## Ti3Fe4Ge [I41/amd, tetragonal]
GGA-PBE results
net moment: 0.00 μB/formula unit

## La2NiGeO6 [C2/m, monoclinic]
r²SCAN+U results
net moment: 0.00 μB/formula unit

## FeCoGaSi [F-43m, cubic]
r²SCAN results
net moment: 0.00 μB/formula unit

## ScAs3Te6 [P21/m, monoclinic]
r²SCAN+rVV10 results
net moment: 0.00 μB/formula unit